Simulation summary

Within r2SCAN+U+rVV10, KCu2MnCl8 (P-1) is found to have a cell volume V (12 atoms) of 286.7 Å³. Within r2SCAN, CaCu4Al2 (I4/mmm) is found to have a conventional cell volume of 208.3 Å³ and a number of formula units Z of 2. Within r2SCAN+rVV10, In4Ga8O15(AsO4)2 (P321) is found to have a volume of the conventional unit cell (Z = 1) of 414.4 Å³ and a volume per atom of 11.20 Å³. La2NiBi4 (P-4m2) was studied in r2SCAN+rVV10, where its unit cell volume (7 atoms) equals 204.5 Å³ and its volume per atom equals 29.22 Å³. calomel (mercurous chloride) was studied in rev-vdW-DF2, where its unit cell volume equals 221.9 Å³ and its number of atoms in the cell equals 8. Al8P3Sb5 (P3m1) was studied in PBEsol, where its volume of the conventional unit cell equals 412.3 Å³ and its number of formula units Z equals 1. diamond-cubic Ge (Fd-3m) was studied in r2SCAN, where its unit cell volume equals 182.8 Å³, its number of atoms in the cell equals 8 and its volume per atom equals 22.84 Å³. Within r2SCAN+rVV10, CsCuMg2Se3 (P42/mmc) is found to have a cell volume (14 atoms) of 370.7 Å³. Within LDA, SrPb3Se4 (Cmmm) is found to have a unit-cell volume (Z = 2) of 447.5 Å³ and a volume per atom of 27.97 Å³. Within MACE-MPA-0 (machine-learned potential), ZrPd2Ga (P6_3/mmc) is found to have a cell volume V (8 atoms) of 139.8 Å³ and a volume per atom of 17.47 Å³. TiGeO4 (I4_1/a) was studied in PET-OMat-S+D3(BJ) (machine-learned potential), where its cell volume V (Z = 4) equals 230.1 Å³ and its volume per atom equals 9.589 Å³. Within MACE-MPA-0 (machine-learned potential), Sr2ZnO3 (Immm) is found to have a volume of the conventional unit cell (12 atoms) of 183.4 Å³ and a volume per atom of 15.28 Å³.